Zn8Co4Sr [No. 139] by r2SCAN + spin-orbit coupling -> spin magnetisation 0.33 T
CuIrNi4 [No. 12] by r2SCAN + spin-orbit coupling -> spin magnetisation 0.55 T
Ga2Co4Y3 [No. 12] by r2SCAN + spin-orbit coupling -> spin magnetisation 0.38 T
FeLaGeN [No. 129] by r2SCAN + spin-orbit coupling -> spin magnetisation 0.39 T
Pt6Co2Fe [No. 12] by r2SCAN + spin-orbit coupling -> spin magnetisation 0.86 T
Cr2Ni9Sb [P4/mmm] by r2SCAN + spin-orbit coupling -> spin magnetisation 0.42 T
Ni4TiAs2 [No. 136] by r2SCAN + spin-orbit coupling -> spin magnetisation 0.10 T
GaFe5 [No. 12] by r2SCAN + spin-orbit coupling -> spin magnetisation 2.05 T
MnTiF6·6H2O [No. 148] by r2SCAN + spin-orbit coupling -> spin magnetisation 0.22 T
Ni3Ca [No. 166] by r2SCAN + spin-orbit coupling -> spin magnetisation 0.21 T
Co2Rh3Pd [Cmcm] by r2SCAN + spin-orbit coupling -> spin magnetisation 1.03 T
NiRh2Sb [No. 123] by r2SCAN + spin-orbit coupling -> spin magnetisation 0.18 T
SnAl4Ni15 [No. 123] by r2SCAN + spin-orbit coupling -> spin magnetisation 0.20 T
Mn3Pt5 [Cmmm] by r2SCAN + spin-orbit coupling -> spin magnetisation 0.42 T
Pt3CoY4 [No. 25] by r2SCAN + spin-orbit coupling -> spin magnetisation 0.09 T
Ir2Co [No. 71] by r2SCAN + spin-orbit coupling -> spin magnetisation 0.48 T